With HSE06 with spin–orbit coupling, we obtain for holes in Ag6SiO4(SO4) (space group I41/amd) a maximum power factor divided by relaxation time at 300 K of 4.3 ×10¹⁰ W/(m K² s), a maximum power factor divided by relaxation time at 600 K of 9.8 ×10¹⁰ W/(m K² s) and a maximum power factor divided by relaxation time at 900 K of 12 ×10¹⁰ W/(m K² s).
With DFT (r2SCAN), we obtain for orthorhombic zinc orthoarsenite (space group Pbam) (300 K) a third-order anharmonic force in classically sampled thermal configurations as a percent of the harmonic force of 17, a percent of heat-carrying phonon scattering due to four-phonon processes of 25 and a 100 × κC/(κP + κC) of 19.
Calculations on tetragonal scandium silver oxide (ScAgO) (space group P4/nmm) with DFT (r2SCAN) yield a DOS within ~0.2 eV of EF of 0.211 states/eV per atom, a GH of 31.92 GPa, a VRH-averaged elastic modulus E of 85.16 GPa, an elastic modulus C11 of 139.2 GPa, an elastic modulus C12 of 86.80 GPa and an elastic modulus C13 of 56.65 GPa.
Calculations on hexagonal lanthanum nickel phosphide (La₂Ni₁₂P₇) (space group P6̄) with DFT (r2SCAN) yield an interband part of Im ε(ω) at a photon energy of 3 eV of 11 and an interband part of Im ε(ω) at a photon energy of 5 eV of 8.6.
Calculations on La₀.₇₃Hf₀.₂₇O₁.₄₉₂N₀.₀₉₅ glass with r2SCAN+rVV10 (remark: a learned potential made the glass) yield a high-frequency dielectric constant ε∞ of 4.46 and a static relative permittivity of 24.2.
With DFT (r2SCAN), we obtain for orthorhombic intermetallic BaPd (space group Cmcm) a mean atomic volume of 30.6 Å³/atom.
Calculations on orthorhombic PbSbO₂Br (space group Cmcm) with MACE-MPA-0 (machine-learned potential) yield a ΔHf of -1.40 eV per atom.
With hybrid DFT (HSE06), we obtain for rhombohedral intermetallic Na₃Ag₃Bi₂ (space group R3̄m) a calculated energy band gap of 0.63 eV.
Calculations on BaPt2Cd2 (space group I4/mmm) (at 3 GPa) with hybrid DFT (HSE06) yield a lowest zone-centre optic mode frequency (negative when imaginary) of 71.18 1/cm.
With DFT (r2SCAN), we obtain for triclinic BaGa₂SiS₆ (space group P1) (300 K) a lattice thermal conductivity κL of 1.1 W m⁻¹ K⁻¹, a kL (no isotope scattering) of 1.1 W m⁻¹ K⁻¹, a κ_lat (grain size 100 nm) of 0.86 W m⁻¹ K⁻¹, a lattice contribution to the thermal diffusivity of 0.70 mm²/s, an isochoric heat capacity per unit volume of 1.56 MJ/(m³ K) and a mode-heat-capacity-weighted average anharmonic linewidth as a percentage of frequency of 2.2.
With DFT (r2SCAN), we obtain for tetragonal barium titanium nickel arsenide (BaTiNiAs₂) (space group I4̄m2) an E_hull of 0.0 meV atom⁻¹, a cohesive energy (E_coh) of 4.47 eV per atom and a theoretical density of 6.01 g cm⁻³.
With DFT (r2SCAN), we obtain for orthorhombic intermetallic MgCu₂Al₅ (space group Immm) an interband part of Im ε(ω) at a photon energy of 0.5 eV of 77, an interband part of Im ε(ω) at a photon energy of 0.75 eV of 86, an interband part of Im ε(ω) at a photon energy of 1 eV of 76, an interband part of Im ε(ω) at a photon energy of 1.25 eV of 62, an interband part of Im ε(ω) at a photon energy of 1.5 eV of 54 and an interband part of Im ε(ω) at a photon energy of 2 eV of 33.
Calculations on monoclinic Sr₂Bi₂O₂S₃ (space group C2/m) with DFT (r2SCAN) yield a bulk modulus B0 of 49 GPa.
Calculations on a native Te interstitial in tetragonal Sr₂TeF₂ (space group I4/mmm) (in the growth environment that most promotes this defect) with r2SCAN with HSE06 band edges (remark: further charges may be stable) yield a formation energy at the VBM for charge state 0 of 2.27 eV, a formation energy at the VBM for charge state -1 of 4.65 eV and a formation energy at the VBM for charge state -2 of 7.57 eV.
Calculations on orthorhombic strontium vanadium sulfide (SrVS₃) (space group Cmc2₁) with DFT (r2SCAN) (remark: doubtful: it includes the strain energy of another functional's geometry) yield a ΔHf of -1.51 eV per atom.
Calculations on monoclinic holmium iron germanide (HoFeGe₂) (space group P2₁/m) with DFT (r2SCAN) yield a ρλ along the worst axis of 47.8 ×10⁻¹⁶ Ω m².
Calculations on thortveitite-type indium germanate (space group C2/m) with DFT (r2SCAN) yield an electron band mass of 0.26 m0.
With r2SCAN+rVV10, we obtain for 35SiO₂-15ZrO₂-50TeO₂ glass (mol%) (remark: a learned potential made the glass; this method failed its lab check; its conductivities tend to be low) a harmonic (Allen-Feldman) thermal conductivity at 100 K of 0.319 W m⁻¹ K⁻¹, a harmonic (Allen-Feldman) thermal conductivity at 150 K of 0.415 W m⁻¹ K⁻¹, a harmonic (Allen-Feldman) thermal conductivity at 200 K of 0.479 W m⁻¹ K⁻¹, a harmonic (Allen-Feldman) thermal conductivity at 250 K of 0.525 W m⁻¹ K⁻¹, a harmonic (Allen-Feldman) thermal conductivity at 400 K of 0.602 W m⁻¹ K⁻¹ and a harmonic (Allen-Feldman) thermal conductivity at 500 K of 0.629 W m⁻¹ K⁻¹.
With GW (G0W0 from r2SCAN), we obtain for orthorhombic strontium calcium tin oxide (SrCaSn₂O₆) (space group Pmn2₁) a calculated smallest valence-to-conduction band separation at the same k-point of 4.48 eV, a QP renormalization factor Z_VBM of 0.77, a spectral weight of the quasiparticle peak at the CBM of 0.83, a bandgap calculated with spin–orbit coupling (SOC) of 4.42 eV and a calculated minimum direct band gap with spin-orbit coupling of 4.48 eV.
With DFT (r2SCAN), we obtain for cubic intermetallic Y₄PtGa₁₂ (space group Im3̄m) an intraband plasma frequency of 3.51 eV, a r.m.s. Fermi speed of 6.33 ×10⁵ m/s and a ρ·λ of 27.6 ×10⁻¹⁶ Ω m².
Calculations on rhombohedral GeP₂S₆ (space group R3) with r2SCAN+rVV10 yield a ΔHf of -0.26 eV per atom.
Calculations on SrFeSb2O6 (space group R3) with HSE12s yield a calculated energy band gap of 1.71 eV.
Calculations on tetragonal calcium cerium vanadium oxide (CaCe₃V₄O₁₆) (space group P4̄m2) with hybrid DFT (HSE06) yield a calculated bandgap Eg for a single spin orientation of 4.33 eV.
Calculations on the (101) surface of bismuthinite (Bi2S3) (space group Pnma) (ending in S over S) with r2SCAN+rVV10 yield a position of filled surface states above the valence band edge of 0.27 eV and a mean of the two principal surface stresses (tension positive) of 0.3 N/m.
Calculations on monoclinic magnesium cadmium oxide (MgCdO₂) (space group Cm) with r2SCAN with spin–orbit coupling yield an intrinsic electrical conductivity divided by the relaxation time at 900 K of 0.0014 ×10¹⁸ per Ω m s.
With DFT (r2SCAN), we obtain for YNiPd2Ga4 (space group R-3m) a calculated energy band gap of 0.00 eV.
Calculations on RbSm2CuS4 (space group Cmcm) with DFT (r2SCAN) yield a u_rms(Cu) along a at 298 K of 0.124 angstrom, a r.m.s. amplitude of vibration of copper parallel to the b axis at 298 K of 0.116 angstrom, an rms displacement of Cu along c at 298 K of 0.103 angstrom, a u_rms(S) along a at 298 K of 0.086 angstrom, a r.m.s. amplitude of vibration of sulfur parallel to the b axis at 298 K of 0.095 angstrom and an rms displacement of S along c at 298 K of 0.098 angstrom.
Calculations on the PbZrO₃/BaₓCa₁₋ₓSnO₃ (x = 0.5) interface, pseudomorphic on YLuO₃(001) with a dielectric-dependent hybrid with spin–orbit coupling yield a valence-band offset (PbZrO₃ minus Ba₀.₅Ca₀.₅SnO₃) of 1.492 eV, a calculated band gap of PbZrO₃ of 3.461 eV and a calculated band gap of Ba₀.₅Ca₀.₅SnO₃ of 3.921 eV.
Calculations on Tl3BiI4Br2 (space group C2) with r2SCAN shifted to the HSE06 gap with spin–orbit coupling yield a n (λ = 589 nm, E at 20° to c) of 2.87, a refractive index for 589 nm light polarised at an angle of 39° to the a-axis of 2.99 and a real part of the refractive index for E ∥ b at 589 nm of 3.04.
With DFT (r2SCAN), we obtain for Ca3Mg2Al (space group P4/mmm) a Bader volume averaged over Ca sites of 17.2 Å^3, a Bader volume averaged over Mg sites of 40.7 Å^3 and a Bader volume averaged over Al sites of 42.4 Å^3.
With PET-MAD-S 1.6 (machine-learned potential), we obtain for monoclinic YSAt (space group P2₁/m) a lowest zone-centre optic mode frequency (negative when imaginary) of 38.38 1/cm.
With r2SCAN+rVV10 with dielectric-dependent hybrid r2SCAN band edges, we obtain for CdSnP₂(100) on GaAs(100), coincidence cell 2 (remark: not checked against measurements) a valence-band offset (CdSnP₂ minus GaAs) of -0.33 eV and a conduction-band offset (CdSnP₂ minus GaAs) of -0.39 eV.